Formula  Space group  Case  Theory  Result
tetragonal Pd₁₂WMg₃  P4/mmm, No. 123  -  GGA-PBEsol  ΔHf -0.39 eV per atom
orthorhombic In₃B₃N₄As₂  Amm2, No. 38  keeping the Ga₃B₃N₄As₂ lattice  r2SCAN+D3(BJ)  mean nearest-neighbour distance 1.635 Å; mean distance between the In site and its first-shell neighbors 1.924 Å
rhombohedral ordered Ga₀.₅Al₁.₅O₃  R3̄, No. 148  -  r²SCAN  static dielectric constant 10.9
monoclinic Bi₂SO₆(001)  C2/c, No. 15  15.6-Å-thick slab  GGA-PBEsol  surface energy γ 0.43 J/m^2
monoclinic Be₃Fr₄O₅  C2/c, No. 15  -  r²SCAN  average Bader charge of Fr 0.83 e; average Bader charge of Be 1.74 e; average Bader charge of O -1.70 e
triclinic Ag₆Au₂Mn  P1̄, No. 2  uniaxial strain ε = -2% along [100]  PBEsol+SOC  magnetic moment 0.46 μB/atom
trigonal Ti₆CO₂  P3̄1m, No. 162  -  LDA  ΔHf -1.66 eV per atom
triclinic PbKO₂  P1̄, No. 2  -  r²SCAN  rate of change of the band gap with pressure 6.5 meV/GPa; calculated slope of Eg versus the natural logarithm of volume -0.22 eV; calculated volume deformation potential of the minimum direct band gap 1.82 eV; bulk modulus 33.1 GPa